Calculated properties

Al4Sn2Y3 (C2/m) | DFT (r2SCAN) | energy of formation -0.52 eV/atom
CoLi3MnNiO6 (C2) | PBE+U | energy of formation -1.80 eV/atom
La12ScY3 (P4/mmm) | DFT (r2SCAN) | energy of formation 0.01 eV/atom
Ag2AsO4Tl (I-42m) | DFT (r2SCAN) | energy of formation -0.90 eV/atom
CaGe3 (I4/mmm) | DFT (r2SCAN) | energy of formation -0.26 eV/atom
Au2S3Sn (Cmc2_1) | r²SCAN+rVV10 | energy of formation -0.20 eV/atom
Al4SnO8 (C2/m) | MACE-MPA-0 (machine-learned potential) | energy of formation -2.84 eV/atom
S4Sb4Se4Si (Imm2) | DFT (PBEsol) | energy of formation -0.30 eV/atom
Ni2O7Tl2 (Fd-3m) | DFT (r2SCAN) | energy of formation -0.86 eV/atom
CaCl6LaRb (P-31c) | r²SCAN+rVV10 | energy of formation -2.67 eV/atom
BaCr2RuO6 (P-1) | r²SCAN+U | energy of formation -2.18 eV/atom
K2Zr(C2O4)3·2H2O (C2/c) | r²SCAN+rVV10 | energy of formation -1.61 eV/atom
YFeCuSi2 (I-4m2) | DFT (r2SCAN) | energy of formation -0.58 eV/atom
AuBa2In (P4/mmm) | DFT (r2SCAN) | energy of formation -0.63 eV/atom
F7Ni2Y (Pnma) | r²SCAN+U | energy of formation -3.14 eV/atom
Ag3Ga4Pt (R3) | DFT (LDA) (remark: doubtful: it includes the strain energy of another functional's geometry) | energy of formation -0.16 eV/atom
BrCuSe3 (Pmna) | AM05 | energy of formation -0.13 eV/atom
C2ClTi3 (P-3m1) | DFT (PBEsol) | energy of formation -1.04 eV/atom
GeNbTe6 (Pm) | r²SCAN+rVV10 | energy of formation -0.14 eV/atom
SeTeTi (P2_1/m) | r²SCAN+D3(BJ) | energy of formation -1.06 eV/atom
Cr2Zn (I4/mmm) | DFT (r2SCAN) | energy of formation 0.03 eV/atom
SrRhSi6 (P4/mmm) | DFT (r2SCAN) | energy of formation -0.28 eV/atom
Rb2Se4TmY (P2/m) | r²SCAN+rVV10 | energy of formation -2.04 eV/atom
AgLa2Zn7 (Amm2) | SOGGA | energy of formation -0.26 eV/atom
CaNi9Sr2 (R-3m) | DFT (r2SCAN) | energy of formation 0.00 eV/atom
InNTi4 (Cmcm) | DFT (r2SCAN) | energy of formation -0.80 eV/atom
C4HfSi2Ta (P3m1) | MACE-MPA-0 (machine-learned potential) | energy of formation -0.08 eV/atom
NiO4TiZn (P4_122) | r²SCAN+U | energy of formation -2.29 eV/atom
Pd12PtZn3 (P4/mmm) | DFT (r2SCAN) | energy of formation -0.25 eV/atom
TiCoAl2 (P4/mmm) | RPA@r²SCAN | energy of formation -0.44 eV/atom
Ru3TaTi (Cmcm) | DFT (PBEsol) | energy of formation -0.34 eV/atom
Ge2S3SbSc6 (C2/m) | DFT (r2SCAN) | energy of formation -1.53 eV/atom